DFT results

Formula & Space group & Method & Result \\
\hline
Tl$_2$Cu$_2$MnTe$_4$ & C2/m & r2SCAN+rVV10 & Mn-site μ$_{spin}$ magnitude (incl. SOC) 4.09 μ_B; total spin moment (SOC included) 3.88 μB per formula unit \\
TaCrSiC$_3$ & P3m1 & DFT-PBEsol & density of states within about 0.2 eV of the Fermi energy 0.310 states/eV per atom; spin polarization P close to the Fermi level 39.73 %; arithmetic mean of the Voigt and Reuss shear moduli 74.98 GPa; Hill Young's modulus E$_H$ 201.0 GPa; C$_{11}$ 386.1 GPa; C$_{12}$ 148.7 GPa \\